Calculated properties

ScCeO3Cl [C2/m]; r2SCAN shifted to the HSE06 gap; refractive index in the long-wavelength limit: 2.07; ε_inf: 4.28; real refractive index (589 nm): 2.16; static electronic birefringence: 0.097; optical anisotropy Δn (589 nm): 0.118; Abbe number Vd: 15
Rb3Sr2NpSe6 (rubidium strontium neptunium selenide) [C2/m]; r2SCAN+rVV10 shifted to the HSE06 gap; refractive index in the long-wavelength limit: 2.30; ε_inf: 5.30; real refractive index (589 nm): 2.54; static electronic birefringence: 0.112; optical anisotropy Δn (589 nm): 0.189; threshold energy for direct absorption of 1 per micrometer: 1.64 eV